Calculated properties

AMSET without the carriers' screening of phonons (r²SCAN's bands fitted to HSE06's, with spin-orbit coupling) gives ordered AlSb0.5P0.5 (I-42d, no. 122) a hole mobility at 600 K (AMSET) of 51 cm2/V·s, a maximum p-type power factor at 600 K from AMSET of 32.5 μW/(cm K²), a Seebeck coefficient calculated with AMSET at 600 K and a hole concentration of 10¹⁹ cm⁻³ of 414 μV/K, a peak p-type ZT at 600 K with an assumed lattice thermal conductivity of 0.87, a μh (AMSET, 600 K, second-best axis) of 47 cm2/V·s and a 1/τ_POP (holes, pure crystal, 600 K) of 41.5 per ps.

AMSET without the carriers' screening of phonons (r²SCAN's bands fitted to HSE06's, with spin-orbit coupling) predicts that Ga2P4Sr3 (C2/c, no. 15) has a hole mobility at 600 K (AMSET) of 23 cm2/V·s, a maximum p-type power factor at 600 K from AMSET of 3.9 μW/(cm K²), a Seebeck coefficient calculated with AMSET at 600 K and a hole concentration of 10¹⁹ cm⁻³ of 286 μV/K, a peak p-type ZT at 600 K with an assumed lattice thermal conductivity of 0.20, a μh (AMSET, 600 K, second-best axis) of 13 cm2/V·s and a 1/τ_POP (holes, pure crystal, 600 K) of 156.6 per ps.